First-principles data

Within an optimally tuned hybrid (PBE-based), CaMg2Sb2 [P-3m1] is found to have a tuned share of exact exchange at short range of 31.1 % and a spread of the Wannier function that it's tuned on of 4.04 Å².
Mg4CdTe5 [I-4] was studied in an optimally tuned hybrid (PBE-based), where its tuned share of exact exchange at short range equals 43.2 % and its spread of the Wannier function that it's tuned on equals 2.83 Å².
Within an optimally tuned hybrid (PBE-based), LiInO2 [R-3m] is found to have a tuned share of exact exchange at short range of 23.7 % and a spread of the Wannier function that it's tuned on of 1.36 Å².
Within an optimally tuned hybrid (PBE-based), As2BeK4 [R-3m] is found to have a tuned share of exact exchange at short range of 32.7 % and a spread of the Wannier function that it's tuned on of 3.43 Å².